formula; space group; case; theory; vacuum work function [eV]
Ag₃Zn₃In(0001) surface; P6₃/m, hexagonal; thickness t = 7.0 Å; DFT-r2SCAN; 4.45
Re₃Ni(221) surface; Pm3̄m, cubic; non-spin-polarized; DFT-r2SCAN; 4.80
Ca5Sb3O; I4/mcm; (101) surface; DFT-r2SCAN; 2.58
Ti2WB2C2; R-3m; (10-17) surface; DFT-r2SCAN; 4.07